First-principles data

At the PET-OMat-S (machine-learned potential) level, GaIn$_{2}$As$_{2}$Sb [I$\bar{4}$m2] shows a unit cell volume of 357.5 Å³, a number of formula units Z of 2 and a volume per atom of 29.79 Å³.
At the r²SCAN level, TlAcNb$_{2}$O$_{7}$ [P4/mmm] shows a unit cell volume of 170.6 Å³, a number of atoms in the cell of 11 and a volume per atom of 15.51 Å³.
According to r²SCAN, Na$_{3}$CeHo$_{2}$S$_{6}$ [C2/m] has a conventional cell volume of 556.6 Å³ and a number of formula units Z of 2.
At the r2SCAN+rVV10 level, NiMnSnTe3 [Cmcm] shows a unit cell volume of 588.7 Å³ and a number of atoms in the cell of 24.
According to GGA-PBEsol, In$_{4}$Al$_{4}$AsP$_{5}$Sb$_{2}$ [P1] has a unit cell volume of 399.5 Å³, a number of formula units Z of 1 and a volume per atom of 24.97 Å³.
According to GGA-PBE, ThRuBi [F$\bar{4}$3m] has a volume of the conventional unit cell of 315.5 Å³ and a number of formula units Z of 4.
At the GGA-PBEsol level, alpha-quartz silicon(IV) oxide [P3$_{2}$21] shows a cell volume V of 115.4 Å³ and a number of formula units Z of 3.
According to r²SCAN, NaVCl$_{3}$ [Cmcm] has a volume of the unit cell of 492.2 Å³, a number of atoms in the cell of 20 and a volume per atom of 24.61 Å³.
At the r2SCAN+rVV10 level, RbAmTe$_{2}$ [R$\bar{3}$m] shows a cell volume V (hexagonal axes, Z = 3) of 463.0 Å³.
At the PBE+D3(BJ) level, Ca$_{2}$ZnCl$_{6}$ [C2/m] shows a unit cell volume (Z = 2) of 454.3 Å³.
According to r²SCAN, Rb$_{2}$CaCdF$_{6}$ [I4/m] has a unit cell volume (20 atoms) of 345.8 Å³.
According to GGA-PBE, Ba2Sr2Cu15 [R-3m] has a cell volume V (hexagonal axes, Z = 3) of 1151 Å³ and a volume per atom of 20.19 Å³.